First-principles data

| Compound | Symmetry | Method | Result |
|---|---|---|---|
| Ba3In2O5Te | No. 123 | HSE06+SOC | undoped Seebeck coefficient (a, 300 K) -194 μV/K; undoped Seebeck coefficient (a, 600 K) -117 μV/K; undoped Seebeck coefficient (a, 900 K) -85 μV/K; undoped Seebeck coefficient (c, 300 K) -795 μV/K; undoped Seebeck coefficient (c, 600 K) -456 μV/K; undoped Seebeck coefficient (c, 900 K) -342 μV/K |
| cinnabar-type HgSe | No. 154 | HSE06+SOC | undoped Seebeck coefficient (900 K) -458 μV/K |